| Crystal | Symmetry | Theory | Result |
|---|---|---|---|
| LiLa2MoO6 | P21/c | r2SCAN | magnetic moment 1.0 μB/formula unit |
| V3Ru3Si2 | R3m | r2SCAN | net magnetic moment 1.0 μB/formula unit |
| monoclinic indium gallium aluminum selenide In2GaAlSe6 | Pm | r2SCAN+rVV10 | total spin moment per formula unit 0.00 μB |
| tetragonal La-Ir-Au-Bi compound La2IrAuBi2 | P-4m2 | r2SCAN | magnetic moment per formula unit 0.00 μB |